Simulation summary

BEEF-vdW run on Ti2SiAsTe2 in P-4m2 finished: volume of the unit cell (6 atoms) = 131.0 Å³